DFT results

Formula & Symmetry & System & Method & Result \\
\hline
ScPd2Al & I4/mmm & (112) surface, sites: 1 & RPA, on RPBE's structures & E$_{ads}$(H) from the RPA -0.56 eV; CO adsorption energy (RPA) -1.19 eV; RPA adsorption energy of H relative to that of CO 0.63 eV \\
BaPt & P63/mmc & (10-10) surface & RPA, on RPBE's structures & E$_{ads}$(H) from the RPA -0.44 eV \\
LiNi2Ga3 & P4/mmm & (001) surface, sites: 2 & RPA, on RPBE's structures & E$_{ads}$(H) from the RPA -0.41 eV \\